Computed values

According to r2SCAN meta-GGA, the gallium scandium indium nitride GaScIn2N4 (R3m) has a theoretical bandgap of 1.75 eV.
At the r²SCAN+rVV10 level, NaAsSeS (Cc) shows a theoretical bandgap of 1.15 eV.
At the HSE06@PBE level, a 2D sheet of MoW2S4Se2 (Cm) (1-layer slab) shows a theoretical bandgap of 2.17 eV.
According to HSE06 hybrid DFT, RaSbO3 (Fm-3m) has a theoretical bandgap of 1.45 eV.
According to PBE0, the lithium scandium sulfide LiScS2 (R-3m) has a theoretical bandgap of 3.15 eV.
At the HSE06 hybrid DFT level, WO2Cl2·H2O (Pmn21) shows a theoretical bandgap of 3.53 eV.
According to HSE06 hybrid DFT, Sr2HgF6 (P-3m1) has a theoretical bandgap of 4.58 eV.
Measurements on AlSb (F-43m) find a band gap of 1.58 eV (indirect). According to DD-r²SCANH with spin-orbit coupling, B3 aluminium antimonide has a theoretical bandgap of 1.69 eV.
At the DD-r²SCANH with spin-orbit coupling level, the cesium lead copper sulfide Cs2PbCu4S4 (C2/m) shows a theoretical bandgap of 1.53 eV.
In experiments on Au0.5Pt0.5 (alloy), the band gap is 0 eV (metallic, no gap). According to DFT (PBEsol), PtAu intermetallic (P63/mmc) has a theoretical bandgap of 0.00 eV.
At the HSE06 hybrid DFT level, the cesium potassium selenide CsKSe (P63/mmc) shows a theoretical bandgap of 3.12 eV.
At the r2SCAN meta-GGA level, Ag2TeI6 (C2) shows a theoretical bandgap of 1.49 eV.
At the HSE06 hybrid DFT level, InBNP (R3m) shows a theoretical bandgap of 0.92 eV.
According to HSE06@PBE, B2NP (R3m) has a theoretical bandgap of 1.03 eV.
At the HSE06 hybrid DFT level, Ba2SrNbO5(OH) (P1) shows a theoretical bandgap of 5.08 eV.
At the HSE03 level, vanadium(II) selenide (P63/mmc) (lattice fixed to that of NiSe) shows a theoretical bandgap of 0.00 eV.